We ran PET-MAD-S 1.6 (machine-learned potential) on AsIrLa (I4_1md) and found that its unit-cell volume is 265.3 Å³ and its number of atoms in the cell is 12.
We ran r2SCAN on AuZr8 (I4/mmm) and found that its unit-cell volume is 401.6 Å³, its number of formula units Z is 2 and its volume per atom is 22.31 Å³.
We ran r2SCAN on rubidium disilicate (P-43m) and found that its unit-cell volume is 328.3 Å³, its number of formula units Z is 2 and its volume per atom is 18.24 Å³.
We ran PBEsol on Pb2S6SbSc (Fm-3m) and found that its unit-cell volume is 930.9 Å³ and its number of formula units Z is 4.